Calculated properties

## ordered Sn0.5Ge0.5Te (R3m), antisite Ge on the Sn sublattice, growth conditions giving the lowest defect formation energy
r2SCAN+rVV10 with HSE06 band edges results
midgap formation energy: 0.01 eV

## FrYSe2 (R-3m), +1.6% strain along [11-20], no Poisson relaxation
HSE06 hybrid DFT results
minimum optical phonon frequency ω_min at the Γ point (imaginary modes negative): 44.66 cm^-1

## TiPt6Pd (P4/mmm), -1% biaxial strain in the (001) plane
EAM (force field) results
minimum optical phonon frequency ω_min at the Γ point (imaginary modes negative): 66.70 cm^-1

## Hf8Rh3Ag (P4/mmm)
r2SCAN meta-GGA results
unscreened Drude plasma frequency ħω_p: 3.62 eV
smallest principal Drude plasma energy ħω_p: 2.14 eV
lowest plasmon energy: 13.52 eV
solar absorptivity of the opaque material: 43 %
visible transmittance T_vis at a film thickness of 10 nm: 20 %
hyperbolic bandwidth: 0.00 eV